Simulation summary

crystal, symmetry, method, remark, result
Hf3Se5Te, "R3, no. 146", rVV10, -, unit-cell volume (hexagonal axes) 727.0 Å³; number of formula units Z 3
La2SnO, Cmcm, r2SCAN+rVV10, -, unit-cell volume (16 atoms) 437.4 Å³
Na2NiO3 (sodium nickel oxide), "C2/m, no. 12", DFT-PBEsol, -, unit-cell volume (Z = 4) 241.8 Å³
SbSe2S3F, "P1, no. 1", PET-MAD-S 1.6+D3(BJ) (machine-learned potential), -, unit-cell volume (Z = 1) 174.1 Å³
HfZrO4, Pc, PET-MAD-S 1.6 (machine-learned potential), -, unit-cell volume 135.1 Å³; number of atoms in the cell 12
InGaN2, P3m1, DFT-PBEsol, -, unit-cell volume (4 atoms) 53.58 Å³
Zn2In3MnS8 (zinc indium manganese sulfide), "R-3m, no. 166", DFT (LDA), doubtful, "unit-cell volume (hexagonal axes, 42 atoms) 815.2 Å³"
AlAgOSe, "Pmm2, no. 25", PBE+D3(BJ), -, unit-cell volume (4 atoms) 95.31 Å³
V6RhGa intermetallic, "Pm-3, no. 200", rSCAN, -, unit-cell volume (Z = 1) 106.8 Å³
Pt2Tl3 intermetallic, "P-3m1, no. 164", PET-OMat-S (machine-learned potential), -, unit-cell volume (5 atoms) 114.9 Å³
K3Zn2IrO6 (potassium zinc iridium oxide), "C2/m, no. 12", DFT-r2SCAN, -, unit-cell volume 307.4 Å³; number of formula units Z 2
anti-K2NiF4-type K4OBr2, -, r2SCAN+rVV10, -, unit-cell volume 424.9 Å³; number of formula units Z 2